Simulation summary

Formula, Space group, Functional, Remark, Volume of the conventional unit cell [Å³], Number of formula units Z
Cu2NiNb, P4mm, MACE-MPA-0 (machine-learned potential), doubtful: it relaxed to a cell whose proportions differ from the given one's by over 8%, 53.49, 1